Computed values

HSE06 run on CaF2 in Fm-3m, Y on Ca's site next to Y on Ca's site (remark: the host may rearrange around Y_Ca–Y_Ca(0)) finished: total spin moment for q = 0 = 0 μB
HSE06 run on Si, Te–Te defect pair (Te(Si)–Te(Si)) finished: total spin moment for q = +2 = 0 μB, total spin moment for q = +1 = 1 μB, total spin moment for q = 0 = 0 μB
HSE06 run on 4H-SiC in P63mc, C on Si's site next to interstitial H finished: total spin moment for q = +1 = 0 μB, total spin moment for q = 0 = 1 μB, total spin moment for q = -1 = 0 μB
HSE06 run on hexagonal La2O3 in P-3m1, Si on La's site next to Zr on La's site (remark: the host may rearrange around Si_La–Zr_La(0)) finished: total spin moment for q = 0 = 0 μB